[PBEsol] orthorhombic ZrAgSn (space group Pnma): unit-cell volume = 241.8 Å³, number of formula units Z = 4
[PET-MAD-S 1.6 (machine-learned potential)] tetragonal Pt₄Cu₂InGa (space group P4/mmm): unit-cell volume (16 atoms) = 235.5 Å³
[LDA] wurtzite copper hydride: unit-cell volume (4 atoms) = 29.95 Å³
[PET-OMat-S (machine-learned potential)] tetragonal Ca₂PbMnO₆ (space group I4/m): unit-cell volume = 250.9 Å³, number of atoms in the cell = 20
[r²SCAN+D4] trigonal TiNb₂ (space group P3̄m1): unit-cell volume = 52.77 Å³, number of formula units Z = 1
[PET-OMAD-S (machine-learned potential)] cubic Ti₂MoPd (space group Fm3̄m): unit-cell volume = 240.6 Å³, number of atoms in the cell = 16
[r²SCAN] orthorhombic Y₃CoC₄ (space group Immm): unit-cell volume = 221.4 Å³, number of atoms in the cell = 16
[r²SCAN+rVV10] rhombohedral Ca₄AuBi₂ (space group R3̄m): unit-cell volume (hexagonal axes) = 639.0 Å³, number of atoms in the cell = 21, volume per atom = 30.43 Å³